Calculated properties

crystal & symmetry & method & remark & result \\
\hline
Nb2RuB2 & P4/mnc & r²SCAN & - & unit cell volume (20 atoms) 237.2 Å³ \\
orthorhombic Mg2SnCdO4 & Pmm2 & r²SCAN & - & unit cell volume (Z = 1) 136.9 Å³ \\
tetragonal TiZnCu2S4 & I-42m & vdW-DF-cx & - & unit cell volume (16 atoms) 299.9 Å³; volume per atom 18.74 Å³ \\
tetragonal NbLaO4 & I41/a & HSE06 & - & unit cell volume 337.7 Å³; number of formula units Z 4 \\
monoclinic Rb2SiF2Cl4 & C2/m & HSE06 & - & unit cell volume 472.2 Å³; number of atoms in the cell 18 \\
CdMnTe2 & P3m1 & PBEsol & not the ground state & unit cell volume (4 atoms) 132.5 Å³; volume per atom 33.12 Å³ \\
cubic HgCu3C & Pm-3m & MACE-MPA-0 (machine-learned potential) & - & unit cell volume 64.05 Å³; number of formula units Z 1 \\
orthorhombic NbTi2N3 & Immm & PBE & - & unit cell volume (12 atoms) 120.1 Å³; volume per atom 10.01 Å³ \\